Calculated properties

Compound, Space group, Theory, Result
Mn3CrHf2, R-3m, PBEsol+DMFT, linear specific heat coefficient γ 34.434 mJ/(mol K²)
Ti2SnCaO6, Amm2, PET-OMAD-S (machine-learned potential), minimum optical phonon frequency ω_min at the Γ point (imaginary modes negative) 104.5 cm-1; mean coefficient of linear thermal expansion at T = 300 K 8.587 ppm/°C; Gruneisen gamma at 300 K 0.746; heat capacity at constant pressure (300 K) 198.1 J/(mol K); entropy S at T = 298.15 K 205.1 J/(mol K)
InAgTi4, Cmmm, "r²SCAN, harmonic", r2SCAN first phonon gap ω_top/ω_bottom (no gap = 1) 1; zero-point energy EZP from r2SCAN phonons 33.7 meV per atom; vibrational contribution to the entropy at 298 K using the r²SCAN functional 187.2 J/(mol K)
full-Heusler AlMnCo2, -, DFT-r2SCAN, CV at 50 K 8.4 J/(mol K); CV at 100 K 39.2 J/(mol K); CV at 200 K 75.2 J/(mol K); CV at 298 K 87.6 J/(mol K); CV at 600 K 96.4 J/(mol K); CV at 1000 K 98.4 J/(mol K)